Formula & Space group & Functional & Result \\
\hline
Ir1 Sb2 Ti4 & I4/mcm & r2SCAN meta-GGA & mean Bader charge on titanium atoms 1.22 e; mean Bader charge on iridium atoms -2.13 e; mean Bader charge on antimony atoms -1.39 e \\
Y2ScGa6 & P6/mmm & r2SCAN meta-GGA & mean Bader charge on yttrium atoms 1.63 e; mean Bader charge on scandium atoms 1.55 e; mean Bader charge on gallium atoms -0.80 e \\